We ran DFT-r2SCAN on Li1 Mg1 Pt1 Sb1 in F-43m, no. 216 and found that its theoretical electronic band gap is 0.00 eV.
We ran r2SCAN, of the electrons alone, at long wavelengths on NaYS2 in R-3m and found that its refractive index is 2.177 and its optical anisotropy Δn is 0.255.